DFT results

Formula  Space group  Method  Cell volume V [Å³]  Number of formula units Z
BaRu2SiP  I4mm  r2SCAN+SOC  201.8  2